First-principles data

Y2ZnAl [P4/mmm] by LDA → unit cell volume 86.01 Å³, number of formula units Z 1
Pt15TcS16 [C2/m] by r2SCAN → unit cell volume (Z = 2) 1107 Å³
C22H32Na2O16 [P-1] by r2SCAN+rVV10 → volume of the unit cell (Z = 1) 655.2 Å³
BaCaTe4 [P4/nbm] by r2SCAN → cell volume V 424.6 Å³, number of formula units Z 2
Mn(OH)2 [P212121] by r2SCAN+rVV10 → volume of the conventional unit cell (Z = 4) 219.8 Å³
rock-salt NbC [Fm-3m] by vdW-DF3-opt1 → unit-cell volume (Z = 4) 89.17 Å³
IrCoSi2 [Pmc21] by SevenNet-l3i5 (machine-learned potential) → unit-cell volume (8 atoms) 104.0 Å³
Lu2Cu3Al [P63/mmc] by r2SCAN → cell volume V 198.6 Å³, number of atoms in the cell 12, volume per atom 16.55 Å³
Ir2SbO6 [C2/m] by r2SCAN+rVV10 → unit-cell volume 194.4 Å³, number of formula units Z 2
ScZrRuCo [P4mm] by r2SCAN → unit cell volume (Z = 1) 64.82 Å³
LiAlF4 [Cmcm] by r2SCAN → cell volume 261.6 Å³, number of formula units Z 4
BaRh3Pb2 [P6mm] by r2SCAN → cell volume 133.8 Å³, number of atoms in the cell 6
rhombohedral Ni3S2 by PBEsol → unit cell volume (hexagonal axes, Z = 3) 192.8 Å³
BaNiF4 [Cmc21] by PET-OMat-S (machine-learned potential) → unit-cell volume (Z = 4) 367.8 Å³, volume per atom 15.33 Å³
ZrNbAlGa3 [R3m] by SCAN+rVV10 → unit cell volume (hexagonal axes) 286.7 Å³, number of formula units Z 3, volume per atom 15.93 Å³
Ag7Hg4AlSn3TcTe8Se8 [P1] by r2SCAN+rVV10 → cell volume V (32 atoms) 916.5 Å³